DFT results

Y₄PdSe₃ (space group Cmmm, #65) by r²SCAN => mean Bader charge on yttrium atoms 1.73 e, mean Bader charge on palladium atoms -2.18 e, mean Bader charge on selenium atoms -1.58 e
W₃Se₅S₅ (space group P2₁, #4) by r2SCAN+rVV10 => E_form -0.58 eV atom⁻¹
Li4Co3OF11 (space group P1) by r2SCAN+U => magnetic ordering (Curie) temperature 57 K, T_ord (mean field) 315 K, Θ_CW -397 K, magnon bandwidth 60 meV
ordered Sr₀.₅Ca₀.₅CuO₂ (space group P4/mmm, #123) by r2SCAN+U => calculated density 5.32 g/cm^3, E_compound − E_competing phases 12 meV per atom